Computed values

Within DFT-PBEsol, C15 ZrCr2 (Fd-3m) is found to have a bulk modulus of 194 GPa. When it is measured, the bulk modulus is 162 GPa (C15).

RbPuTeBr₂ (#63) was studied in r²SCAN+rVV10, where its sizes of spin moments (with spin-orbit coupling, Pu) equals 4.60 μB and its net spin moment (with spin-orbit coupling) equals 4.85 μB per formula unit.

Mg₈RuAg₂ (#12) was studied in DFT-r2SCAN, where its field gradient Vzz (Ru) equals -2.19 ×10²¹ V/m², its field gradient's asymmetry (Ru) equals 0.57, its quadrupole coupling size (Ru) equals 24.3 MHz, its highest NQR line (Ru) equals 6.91 MHz, its field gradient Vzz (Ag) equals -3.33 ×10²¹ V/m² and its field gradient's asymmetry (Ag) equals 0.82.

Pt₂B (#194) was studied in r²SCAN-L, where its density of states within about 0.2 eV of the Fermi level equals 0.560 states/eV per atom.

Cd₂ZnBeTe₄ (#82) was studied in the study of doping limits (r²SCAN, against HSE06's band edges), where its p-type doping limit above the valence-band top equals -0.41 eV and its n-type doping limit below the conduction-band bottom equals 0.41 eV.

Within DFT-HSE06, Fe on Si's site in amorphous Na2Si2O5 (mean over sites) (remark: this method missed its lab check; a learned potential made the glass; HSE06 spreads holes too much in silica; often inside a band) is found to have a vertical level above valence band (charge -1 to -2) of 6.01 eV and a vertical level below conduction band (charge -1 to -2) of -0.81 eV.

Within r²SCAN+rVV10, Ba₅ScS₆ (#12) is found to have an electrons per atom (filled shells, Ba 5p) of 6.0, a band centre from the Fermi level (filled shells, Ba 5p) of -14.22 eV, an electrons per atom (filled shells, Sc 3d) of 1.6, an electrons per atom (filled shells, S 3p) of 5.3 and a band centre from the Fermi level (filled shells, S 3p) of -3.80 eV.

Within DFT-r2SCAN, CaAl₂Si₂ (#164) is found to have a bulk modulus of 67 GPa.

Within DFT-r2SCAN, LiMgVO4 (Cmcm) is found to have a rms displacement at 298 K (Li, a) of 0.160 Å, a rms displacement at 298 K (Li, b) of 0.104 Å, a rms displacement at 298 K (Li, c) of 0.100 Å, a rms displacement at 298 K (Mg, a) of 0.081 Å, a rms displacement at 298 K (Mg, b) of 0.077 Å and a rms displacement at 298 K (Mg, c) of 0.074 Å.

A Cd monovacancy in ordered Mg₀.₅Cd₀.₅Te (#160) (in the growth limit that most favours this defect) was studied in r²SCAN+rVV10 with HSE06 band edges (remark: further charges may be stable), where its formation energy with Fermi level at valence band top (charge +2) equals 1.66 eV, its formation energy with Fermi level at valence band top (charge 0) equals 2.27 eV, its formation energy with Fermi level at valence band top (charge -1) equals 2.45 eV and its formation energy with Fermi level at valence band top (charge -2) equals 3.60 eV.

Within DFT-PBEsol, HfZrMoRh (#99) (pressure: 3 GPa) is found to have a calculated band gap of 0.00 eV.

Within DFT-r2SCAN, BaZnBe₂(BO₃)₂F₂ (#147) is found to have a highest mode slope of 4.5 cm-1/GPa, a highest mode Gruneisen parameter of 0.32, a least Gruneisen parameter of modes from 50 cm-1 of -0.09 and a bulk modulus of 90 GPa.

Within DFT-r2SCAN, La₄Ir₂Au₅ (#10) is found to have a mean Bader basin volume (La) of 21.2 Å³, a mean Bader basin volume (Ir) of 23.7 Å³ and a mean Bader basin volume (Au) of 27.4 Å³.

TiAl (101)/HfO₂ (100) (polar orthorhombic hafnia type) was studied in r²SCAN+rVV10, where its spacing equals 1.43 Å.

Within r²SCAN+rVV10, C3H3N7O3 (P-1) is found to have a shear modulus of 8.7 GPa, a Young's modulus of 22.2 GPa, a Poisson ratio of 0.28, a density of 1.84 g/cm³, a hydrostatic bulk modulus of 15.3 GPa and a universal anisotropy index of 5.4.

the MgHf₃N₄ (1 0 1) surface (#12) was studied in DFT-r2SCAN, where its surface energy equals 1.57 J/m2.